[r²SCAN+D4] LiZrGe [P4/nmm]: volume of the unit cell = 104.8 Å³, number of atoms in the cell = 6, volume per atom = 17.46 Å³
[PET-OMat-S (machine-learned potential)] Mg3BN3 [P4/mmm]: unit-cell volume = 76.39 Å³, number of atoms in the cell = 7
[r²SCAN0+SOC] Ba2H4Pd [I4/mmm]: volume of the conventional unit cell = 250.0 Å³, number of formula units Z = 2, volume per atom = 17.86 Å³
[r²SCAN] B2 CuSc: volume of the unit cell = 33.90 Å³, number of atoms in the cell = 2
[r²SCAN] As4Ca3Cu2Mg2 [P-3m1]: unit cell volume = 234.0 Å³, number of atoms in the cell = 11, volume per atom = 21.27 Å³
[r²SCAN] Ag2CdZn [P4/mmm]: cell volume V = 68.32 Å³, number of atoms in the cell = 4
[r²SCAN+rVV10] CdMg3RbSb3 [Pmm2]: cell volume V (8 atoms) = 245.6 Å³, volume per atom = 30.70 Å³
[MACE-MPA-0 (machine-learned potential)] AgO2Pd [P6_3/mmc]: unit cell volume (8 atoms) = 113.3 Å³, volume per atom = 14.16 Å³